Computed values

We ran r²SCAN+rVV10 on tetragonal Ga₂AsP(100) [zincblende (110)] with a trigonal SrMg₂As₂(0001) overlayer and found that its work of separation is 0.87 J/m², its shortest distance across is 2.46 Å and its interface dipole is -1.38 eV.

When hexagonal CoSn(101̄0) with a cubic LaMg(110) overlayer is calculated with r²SCAN+rVV10, the work of separation is 2.52 J/m², the shortest distance across is 2.17 Å and the contact potential is -1.09 eV.

When orthorhombic BiVO₄(010) with a tetragonal Si₃Ge(112) [diamond structure (110)] overlayer is calculated with r²SCAN+rVV10, the work of separation is 1.45 J/m², the shortest distance across is 1.66 Å and the interface dipole is -0.108 eV.

We ran r²SCAN+rVV10 on monoclinic Ga₂O₃(100) with an orthorhombic TlF₃(010) overlayer and found that its work of separation is 0.551 J/m², its shortest distance across is 1.95 Å and its interface dipole is 0.405 eV.

When P6/mmm AlB2(0001) on R-3c Ga2O3(0001) is calculated with r²SCAN+rVV10 (remark: this method failed a lab check: work of separation), the work of separation is 2.33 J/m².

When orthorhombic Ba₃P₄(010) with a trigonal Pr₂O₂Se(011̄1) overlayer is calculated with r²SCAN+rVV10, the work of separation is 0.59 J/m², the shortest distance across is 2.47 Å and the interface dipole is 0.88 eV.

We ran r²SCAN+rVV10 on tetragonal ZnSiAs₂(101) with a monoclinic Ga₂O₃(100) overlayer and found that its work of separation is 0.40 J/m², its shortest distance across is 1.97 Å and its interface dipole is 0.18 eV.

We ran r²SCAN+rVV10 on rhombohedral Th₃N₄(0001) with a cubic Pd(100) overlayer (remark: this method failed a lab check: work of separation) and found that its work of separation is 2.13 J/m².

We ran r²SCAN+rVV10 on Fm-3m Al(100) on Fd-3m ZnRh2O4(100) (remark: this method failed a lab check: work of separation) and found that its work of separation is 5.11 J/m².

When tetragonal YPO₄(100) with a cubic Mo(110) overlayer, fit 2 is calculated with r²SCAN+rVV10 (remark: this method failed a lab check: work of separation), the work of separation is 1.07 J/m².

We ran r²SCAN+rVV10 on C2/m NbAs2(001) on Fm-3m La(111) and found that its work of separation is 3.69 J/m², its shortest distance across is 2.72 Å and its contact potential is 1.96 eV.

When Im-3m Fe(111) on R-3m CdCl2(0001) is calculated with r²SCAN+rVV10 (remark: this method failed a lab check: work of separation), the work of separation is 0.574 J/m².